Compound  Symmetry  Functional  Electronic heat capacity coefficient calculated with r2SCAN, after any correction for spin-orbit interaction [mJ/(mol K²)]
LiNiBe4  F-43m, No. 216  r2SCAN with the coupling to phonons  8.09